We ran r2SCAN+U on Np2SnF11 (space group Ibam, orthorhombic) and found that its bulk resistivity times mean free path along the axis where the product is largest is 955 ×10⁻¹⁶ Ω m² and its transport spin polarization P_t is 100 %.

When BaPdSnBi (space group Cmcm, orthorhombic) is calculated with r2SCAN+rVV10, the bulk resistivity times mean free path along the axis where the product is largest is 40.6 ×10⁻¹⁶ Ω m².

We ran r²SCAN on Mg2Rh3Ga2 (space group C2/m, monoclinic) and found that its bulk resistivity times mean free path along the axis where the product is largest is 16.0 ×10⁻¹⁶ Ω m².

When Sr2MgIr2 (space group C2/c) is calculated with r²SCAN, the bulk resistivity times mean free path along the axis where the product is largest is 66.5 ×10⁻¹⁶ Ω m² and the transport spin polarization P_t is 14 %.

We ran r²SCAN on TaV2Ge6 (space group C222) and found that its bulk resistivity times mean free path along the axis where the product is largest is 26.2 ×10⁻¹⁶ Ω m² and its transport spin polarization P_t is -46 %.

We ran r²SCAN on Sr2Au3Zn5 (space group P-4m2, tetragonal) and found that its bulk resistivity times mean free path along the axis where the product is largest is 32.9 ×10⁻¹⁶ Ω m².

We ran r2SCAN+rVV10 on IrAgBi6 (space group C2/m) and found that its bulk resistivity times mean free path along the axis where the product is largest is 36.0 ×10⁻¹⁶ Ω m².

We ran r²SCAN on Ag4In2Al (space group Cm, monoclinic) and found that its bulk resistivity times mean free path along the axis where the product is largest is 15.1 ×10⁻¹⁶ Ω m².

When Re6RhPt (space group P-6m2) is calculated with r²SCAN, the bulk resistivity times mean free path along the axis where the product is largest is 12.7 ×10⁻¹⁶ Ω m².

When AgMn4O8 (space group I4/m, tetragonal) is calculated with r2SCAN+U, the bulk resistivity times mean free path along the axis where the product is largest is 37.9 ×10⁻¹⁶ Ω m² and the transport spin polarization P_t is 100 %.

When Ti5Sn (space group Cmmm, orthorhombic) is calculated with r²SCAN, the bulk resistivity times mean free path along the axis where the product is largest is 50.4 ×10⁻¹⁶ Ω m².

We ran r²SCAN on Ca3Al2Sn3 (space group Pnma, orthorhombic) and found that its bulk resistivity times mean free path along the axis where the product is largest is 463 ×10⁻¹⁶ Ω m².

When SrNiPu2N4 (space group Cmcm, orthorhombic) is calculated with r²SCAN, the bulk resistivity times mean free path along the axis where the product is largest is 245 ×10⁻¹⁶ Ω m² and the transport spin polarization P_t is 100 %.

We ran r²SCAN on LaYPt2Si2 (space group P-3m1, trigonal) and found that its bulk resistivity times mean free path along the axis where the product is largest is 21.7 ×10⁻¹⁶ Ω m².

We ran r²SCAN on Sr4InBi (space group Pmmn) and found that its bulk resistivity times mean free path along the axis where the product is largest is 263 ×10⁻¹⁶ Ω m².

We ran r²SCAN on Rb3NaCa2F9 (space group P-3m1, trigonal) and found that its bulk resistivity times mean free path along the axis where the product is largest is 123 ×10⁻¹⁶ Ω m² and its transport spin polarization P_t is -100 %.

When Fe2Pd3Ag (space group P4/mmm) is calculated with r²SCAN, the bulk resistivity times mean free path along the axis where the product is largest is 12.6 ×10⁻¹⁶ Ω m² and the transport spin polarization P_t is 45 %.

We ran r²SCAN on VPd4Au (space group Pmmm) and found that its bulk resistivity times mean free path along the axis where the product is largest is 20.1 ×10⁻¹⁶ Ω m².

When V32N3 (space group P2/m) is calculated with r²SCAN, the bulk resistivity times mean free path along the axis where the product is largest is 22.3 ×10⁻¹⁶ Ω m².

We ran r²SCAN on PdAgZn2 (space group P2/m, monoclinic) and found that its bulk resistivity times mean free path along the axis where the product is largest is 11.6 ×10⁻¹⁶ Ω m².

When Sc5Ni4Rh (space group P4/mmm) is calculated with r²SCAN, the bulk resistivity times mean free path along the axis where the product is largest is 10.6 ×10⁻¹⁶ Ω m².

We ran r²SCAN on Ba2PtAu6Zn (space group C2/m, monoclinic) and found that its bulk resistivity times mean free path along the axis where the product is largest is 32.8 ×10⁻¹⁶ Ω m².

We ran r²SCAN on Sc2ZnSb (space group Amm2, orthorhombic) and found that its bulk resistivity times mean free path along the axis where the product is largest is 28.2 ×10⁻¹⁶ Ω m².

When Sc11Cu4Al9 (space group Cmmm, orthorhombic) is calculated with r²SCAN, the bulk resistivity times mean free path along the axis where the product is largest is 41.6 ×10⁻¹⁶ Ω m².

We ran r²SCAN on Hf2NiIr3Si4 (space group P-4m2, tetragonal) and found that its bulk resistivity times mean free path along the axis where the product is largest is 20.1 ×10⁻¹⁶ Ω m².

We ran r²SCAN on Ca2Mg3Pd2 (space group C2/m, monoclinic) and found that its bulk resistivity times mean free path along the axis where the product is largest is 17.3 ×10⁻¹⁶ Ω m².

When Ni8GaSi2 (space group C2/m) is calculated with r²SCAN, the bulk resistivity times mean free path along the axis where the product is largest is 10.2 ×10⁻¹⁶ Ω m².

We ran r²SCAN on CaRh2PdC (space group P4/mmm) and found that its bulk resistivity times mean free path along the axis where the product is largest is 40.8 ×10⁻¹⁶ Ω m².

We ran r²SCAN on Mn4Fe2Ga3 (space group P-3m1) and found that its bulk resistivity times mean free path along the axis where the product is largest is 15.2 ×10⁻¹⁶ Ω m² and its transport spin polarization P_t is 75 %.

We ran r²SCAN on Ba5In2Al3Sn (space group P-6m2, hexagonal) and found that its bulk resistivity times mean free path along the axis where the product is largest is 60.5 ×10⁻¹⁶ Ω m².

When La6AgIn (space group I4/mmm) is calculated with r²SCAN, the bulk resistivity times mean free path along the axis where the product is largest is 24.9 ×10⁻¹⁶ Ω m².

We ran r²SCAN on HoNiGe2 (space group Cmcm, orthorhombic) and found that its bulk resistivity times mean free path along the axis where the product is largest is 23.5 ×10⁻¹⁶ Ω m².